{"formula": "Pr5Si2O8(SeO3)3F", "sg": "P-1, no. 2", "case": "O_F", "xc": "r²SCAN with HSE06 band edges", "photoluminescence linewidth at 300 K for recombination of a conduction-band electron with the defect in charge state 0 [eV]": 0.69}
{"formula": "orthorhombic-I ZrO2", "sg": "Pbca", "case": "C on O's site, site 8c at 0.0 0.02 0.74", "xc": "r²SCAN with HSE06 band edges", "photoluminescence linewidth at 300 K for recombination of a conduction-band electron with the defect in charge state +4 [eV]": 0.77}
{"formula": "K2(OH)Br", "sg": "P21/m, no. 11", "case": "F_O", "xc": "r²SCAN with HSE06 band edges", "spectral width of the emission at T = 300 K (h⁺ capture, initial q = -1) [eV]": 0.71}
{"formula": "Ba5Pt2O9", "sg": "P321, no. 150", "case": "Va_O, 6g site at (0.18, 0.49, 0.47)", "xc": "r²SCAN with HSE06 band edges", "remark": "further charges may be stable", "photoluminescence linewidth at 300 K for recombination of a conduction-band electron with the defect in charge state +1 [eV]": 0.47}